When TlAs in R-3m, rhombohedral is calculated with r2SCAN, the ρ is 8.66 g/cm^3, the cohesive energy of the solid is 2.45 eV per atom and the D(E_F) is 0.46 per eV per atom.
We ran r2SCAN on MgPtSn in P63mc and found that its mean imaginary relative permittivity ε″ due to interband transitions in the 800–2500 nm range is 19.6, its spectrally averaged (700–1350 nm) volume-normalised absorption of a small nanosphere in water is 4.2 μm² per μm³ and its spectrally averaged (400–700 nm) volume-normalised absorption of a small nanosphere in water is 24.1 μm² per μm³.